Computed values

At the GGA-PBEsol level, TlGaSe2 [I4/mcm, no. 140] (remark: without LO-TO splitting) shows an ω_max(Γ) of 267 cm⁻¹.

According to GGA-PBE, cubic perovskite KVO3 has a net magnetic moment μ of 0.00 Bohr magnetons per atom.

At the r2SCAN+rVV10 level, Ba4OBr6 [P63mc, no. 186] shows a cell volume per atom of 33.0 Å³ per atom.

According to r²SCAN, BaZnIn3 [I4mm] has a volumetric mass density of 6.63 g/cc, an energy relative to competing phases of -3 meV atom⁻¹, an atomization energy per atom of 2.62 eV/atom and a density of states at the Fermi energy of 0.37 per eV per atom.

According to MACE-MPA-0 (machine-learned potential), Nb2MoCN2 [P-6m2, no. 187] has a single-crystal elastic constant C44 of 68.52 GPa, a ν (Hill average) of 0.353, an aggregate compressional wave velocity V_P of 7.541 km/s, a speed of sound (shear waves, polycrystal) of 3.593 km/s and an elastic Debye temperature θ_D of 543.2 K.

According to GGA-PBEsol, YScIn2N4 [R-3m, no. 166] has a lowest zone-center optical phonon frequency (negative if imaginary) of 85.75 cm⁻¹, an average high-frequency dielectric constant of 9.032, a directionally averaged linear coefficient of thermal expansion (CTE) at 300 K of 9.555 10⁻⁶/K, an α_⊥c(300 K) of 9.248 10⁻⁶/K, a c-axis coefficient of thermal expansion (CTE) at 300 K of 10.17 10⁻⁶/K and a Gruneisen gamma at 300 K of 1.943.

According to GGA-PBE, GaYN2 [P-4m2, no. 115] has a theoretical direct band gap of 1.837 eV.

At the r²SCAN level, CrB3O6 [P63/mmc, no. 194] (bands: r2scan) shows a bandwidth W of the frontier d manifold of 2.13 eV, a largest transfer integral within the frontier d-band manifold of 0.511 eV and a variation in orbital energy among the frontier d orbitals of 0.23 eV.

At the GW (G0W0@r2SCAN) level, BeB2S4 [Pna21, no. 33] shows a theoretical bandgap energy of 3.76 eV.

At the r2SCAN+rVV10 level, Pt2IrTe4 [R-3m, no. 166] shows a volumetric mass density of 11.07 g/cc, an energy relative to competing phases of 32 meV atom⁻¹, an atomization energy per atom of 4.60 eV/atom and a density of states at the Fermi energy of 0.58 per eV per atom.

According to GGA-PBEsol, KTaO3 [Pm-3m, no. 221] ((001) in-plane biaxial strain of +1.2%) has a lowest zone-center optical phonon frequency (negative if imaginary) of -116.9 cm⁻¹.

According to GGA-PBE, L21 Ni2FeGa has a volumetric mass density of 8.44 g/cc, an energy relative to competing phases of 55 meV atom⁻¹, an atomization energy per atom of 4.46 eV/atom and a density of states at the Fermi energy of 0.95 per eV per atom.